Calculated properties

tetradymite-type Bi2Te2Se was studied in r²SCAN+D4, where its cell volume (hexagonal axes) equals 501.1 Å³ and its number of formula units Z equals 3.

Within r2SCAN, CdGaSbSe (R3m) is found to have a volume of the unit cell (hexagonal axes) of 346.1 Å³ and a number of formula units Z of 3.

Within HSE06, Al3ScN4 (P-43m, cubic) is found to have a cell volume V of 90.80 Å³ and a number of atoms in the cell of 8.

Within PBE, TlPbI3 (thallium lead triiodide) (Cmcm, orthorhombic) is found to have a cell volume of 872.0 Å³ and a number of formula units Z of 4.

Ni4TaHf (Imma, orthorhombic) was studied in r2SCAN, where its volume of the unit cell equals 321.4 Å³ and its number of formula units Z equals 4.

Within PBEsol, Zn3Sb2 (Pn-3m) is found to have a unit cell volume (Z = 2) of 241.7 Å³.

Au5VO4 (C2/c) was studied in r²SCAN+U, where its unit cell volume equals 1306 Å³ and its number of formula units Z equals 8.

Within PBEsol, Cd5S3Te2 (Imm2) is found to have a unit cell volume of 563.5 Å³ and a number of formula units Z of 2.